Al2In3NP4 in Cm by HSE06 → unit cell volume 420.6 Å³, number of formula units Z 2, volume per atom 21.03 Å³
Rb4ZnP2 in R-3m by HSE06 → cell volume V (hexagonal axes, 21 atoms) 817.1 Å³
In2Y6C in Fm-3m by PBEsol → unit cell volume (36 atoms) 907.9 Å³, volume per atom 25.22 Å³
tin dioxide in Ibam by rigid-ion Morse (force field) → volume of the conventional unit cell (Z = 12) 626.1 Å³
orthorhombic europium manganite by r2SCANh → cell volume V (20 atoms) 225.2 Å³
WNb3Ta2 in Cmmm by r2SCAN → unit cell volume (24 atoms) 422.9 Å³, volume per atom 17.62 Å³
Au2Cs3Cl in Immm by MACE-MPA-0+D3(BJ) (machine-learned potential) → unit cell volume (Z = 2) 528.5 Å³
Ti4CdZnO10 in Amm2 by LDA → unit-cell volume 427.2 Å³, number of formula units Z 2